crystal; symmetry; theory; remark; magnetic moment per formula unit [μB]
VWSi4; #22; DFT-r2SCAN; the magnetic order is undecided; 0.79